Computed values

Compound & Symmetry & System & Method & Remark & Result \\
\hline
Nd4N2Te3 & Pnma & - & r²SCAN+rVV10 & - & electrons per atom (filled shells, Te 5p) 4.6; band centre from the valence band top (filled shells, Te 5p) -2.43 eV \\
Pb$_{2}$Sn$_{2}$HgS$_{5}$ & Cm & Br$_{S}$ center (site 5 of 5), 1 in 15 & GGA-PBEsol & doubtful & substitution energy 0.0 eV \\
Rb$_{2}$LiVO$_{4}$ & Cmc2$_{1}$ & - & r²SCAN shifted to the HSE06 gap & - & refractive index at long wavelengths 1.74; electronic permittivity 3.03; refractive index at 589 nm 1.77; birefringence at long wavelengths 0.013; birefringence at 589 nm 0.014; Abbe number 35 \\
Hf$_{2}$Nb$_{2}$C$_{3}$ & C2/m & - & r²SCAN & - & mean Bader charge (Hf) 1.83 e; mean Bader charge (Nb) 1.24 e; mean Bader charge (C) -2.04 e \\
RbGdW2O8 & C2/c & - & HSE & - & electronic permittivity 3.91; refractive index 1.98; birefringence 0.052; reflectance below the gap 0.108; electronic polarisability 19.2 Å³ per formula unit \\
Au$_{6}$InO$_{8}$Cl & Fm$\bar{3}$m & - & r²SCAN & - & interband ε2 (3 eV) 7.9; interband ε2 (5 eV) 4.1 \\
Ra2CuTeO6 & C2/m & - & r²SCAN+U & - & electrons per atom (filled shells, Cu 3d) 9.2; band centre from the valence band top (filled shells, Cu 3d) -3.36 eV; electrons per atom (filled shells, Te 5s) 0.7; band centre from the valence band top (filled shells, Te 5s) -9.19 eV; electrons per atom (filled shells, Te 5p) 1.2; band centre from the valence band top (filled shells, Te 5p) -5.10 eV \\
amorphous Al$_{0.85}$Sc$_{0.15}$O$_{1.225}$N$_{0.183}$ & - & - & r²SCAN+rVV10 & a learned potential made the glass; this method failed its lab check; its conductivities tend to be low & Allen-Feldman thermal conductivity at 300 K 1.43 W/(m K); thermal diffusivity at 300 K 0.585 mm²/s \\
amorphous (Al$_{2}$O$_{3}$)$_{0.246}$(BaO)$_{0.435}$(La$_{2}$O$_{3}$)$_{0.203}$(SiO$_{2}$)$_{0.116}$ & - & - & r²SCAN+rVV10 & a learned potential made the glass & electronic dielectric constant 3.32; static dielectric constant 15.7 \\
Mg2Zn3S5 & Imm2 & - & r²SCAN & - & lattice constant a 3.881 Å; lattice constant b 19.50 Å; lattice constant c 5.486 Å; density 3.239 g/cm³; mean distance to the nearest neighbour 2.356 Å; mean distance from Zn to its 4 nearest neighbours 2.347 Å \\
ScTaRh$_{2}$Bi$_{2}$ & Pmn2$_{1}$ & - & r²SCAN shifted to the HSE06 gap & - & computed onset above band gap 0.19 eV; onset of direct absorption at 10 per μm 1.75 eV; direct absorption at 589 nm 19 per μm; efficiency of an ideal solar cell 0.5 μm thick by direct absorption 27.0 % \\
β-Ta$_{2}$N(11$\bar{2}$$\bar{1}$) on a rhombohedral GeTe(11$\bar{2}$0) substrate & - & - & r²SCAN+rVV10 & - & shortest distance across 2.52 Å \\
Ba4Bi2S7 & R-3m & - & r²SCAN+rVV10 & - & magnetic moment 0.0 μB/atom \\
C$_{2}$H$_{3}$P & Cmc2$_{1}$ & at 4.5 GPa & DD-r²SCANH & - & computed smallest direct gap 4.554 eV \\
Y$_{2}$Mo$_{3}$Si$_{4}$ & P2$_{1}$/c & - & r²SCAN & - & elastic constant (C44) 105 GPa; elastic constant (C55) 102 GPa; elastic constant (C66) 123 GPa; elastic constant (C15) -0.8 GPa; elastic constant (C25) -10.7 GPa; elastic constant (C35) 8.9 GPa \\
NiSbAs & Pmn2$_{1}$ & - & r²SCAN & - & plasma frequency 4.28 eV; rms Fermi velocity 5.36 ×10⁵ m/s; resistivity times mean free path 15.7 ×10⁻¹⁶ Ω m²; lowest plasma frequency 3.77 eV; highest plasma frequency 4.88 eV; resistivity times mean free path along best axis 13.1 ×10⁻¹⁶ Ω m² \\
CaGaAs & Cmcm & - & r²SCAN & - & interband ε2 (0.5 eV) 2.3; interband ε2 (0.75 eV) 2.1; interband ε2 (1 eV) 2.0; interband ε2 (1.25 eV) 2.1; interband ε2 (1.5 eV) 3.4; interband ε2 (2 eV) 5.5 \\
Zr$_{3}$NbMoMnGe$_{3}$ & Imm2 & - & r²SCAN & - & density 7.57 g/cm³; energy above competing phases 26 meV/atom; cohesive energy 5.58 eV/atom; states at Fermi level 0.42 per eV per atom \\
Y$_{6}$AuSe$_{3}$S$_{2}$ & C2/m & - & r²SCAN & - & shear modulus 45.7 GPa; Young's modulus 114 GPa; Poisson ratio 0.25; density 6.07 g/cm³; hydrostatic bulk modulus 77.1 GPa; universal anisotropy index 0.98 \\
Mg2RhAu4 & I4/mmm & - & r²SCAN & - & shear modulus 50.7 GPa; Young's modulus 133 GPa; Poisson ratio 0.32; density 12.4 g/cm³; hydrostatic bulk modulus 120 GPa; universal anisotropy index 0.58 \\
Bi$_{2}$Sn$_{2}$S$_{5}$ & P$\bar{3}$m1 & - & HSE06+D3 & - & magnetic moment 0.0 μB/atom \\
Sc$_{2}$N & P6$_{3}$mc & - & GGA-PBEsol & - & lowest optical phonon at the zone centre (negative if imaginary) 55.11 cm⁻¹; resistivity from phonons at 300 K (in the basal plane) 28.95 μΩ cm; resistivity from phonons at 300 K (along c) 61.25 μΩ cm; electron-phonon coupling constant λ 0.291; electrons' mean free path at 300 K 4.576 nm \\
Cr$_{2}$Fe & P$\bar{3}$m1 & - & r²SCAN & - & density of states within about 0.2 eV of the Fermi level 0.767 states/eV per atom; mean Fermi velocity 3.538 10⁵ m/s; spin polarisation near the Fermi level 40.84 %; largest spin moment on one atom 2.474 μB; energy relative to the Fmmm structure 64.73 meV/atom \\
CaZrAs$_{2}$ & R$\bar{3}$m & - & GGA-PBEsol & - & phonon-limited resistivity at 300 K along the best direction 27.24 μΩ cm; ratio of the highest to the lowest resistivity by direction 1.34; phonon-limited resistivity at 77 K by Ziman's formula 4.04 μΩ cm; rise of the phonon-limited resistivity with temperature at 300 K 0.369 % per K; Drude lifetime of the electrons at 300 K 20.6 fs; plasma energy in PBEsol 2.83 eV \\
orthorhombic KNbO$_{3}$ & - & +4.5% shear strain between [001] and [100] & r²SCAN-L & doubtful: the cells may differ in a second way, such as a distortion that only some of them made, so their differences needn't come from the stated change & electron effective mass 0.61 m_e \\
SrBiGaO$_{5}$ & C2/c & mobile holes (h⁺) & r²SCAN + spin-orbit coupling & - & highest power factor over relaxation time (300 K) 15 ×10¹⁰ W/(m K² s); highest power factor over relaxation time (600 K) 19 ×10¹⁰ W/(m K² s); highest power factor over relaxation time (900 K) 19 ×10¹⁰ W/(m K² s) \\
Zn$_{2}$SnSb$_{2}$ & I4cm & - & HSE & - & computed band gap with spin-orbit coupling 0.00 eV \\
CrNi2Ir2 & Immm & - & r²SCAN & - & electrons per atom (filled shells, Cr 3d) 5.0; band centre from the Fermi level (filled shells, Cr 3d) -2.33 eV; electrons per atom (filled shells, Ni 3d) 8.8; band centre from the Fermi level (filled shells, Ni 3d) -1.92 eV; electrons per atom (filled shells, Ir 5d) 7.9; band centre from the Fermi level (filled shells, Ir 5d) -3.56 eV \\
ThFe4P12 & Im-3 & - & r²SCAN + spin-orbit coupling & - & valence spin splitting 0.00 meV; valence spin splitting coefficient α 0.00 eV Å; conduction spin splitting 0.00 meV; conduction spin splitting coefficient α 0.00 eV Å \\
interface of AlGaAs (31.25% Al) with Al$_{0.1875}$Ga$_{0.8125}$As$_{0.875}$P$_{0.125}$, pseudomorphic on GaAs(001) & - & - & HSE06 + spin-orbit coupling & - & electron barrier from the first layer into the second -0.050 eV; hole barrier from the first layer into the second -0.033 eV; computed first layer's gap 1.718 eV; computed second layer's gap 1.635 eV \\
BaCu$_{2}$GaGe & P4/nmm & - & r²SCAN & - & bulk modulus 63 GPa \\
rhombohedral InSe(0001) on a tetragonal Ba$_{3}$In$_{2}$O$_{6}$(001) substrate & - & - & r²SCAN+rVV10 & - & work of separation 0.302 J/m²; shortest distance across 3.18 Å; interface dipole 0.337 eV \\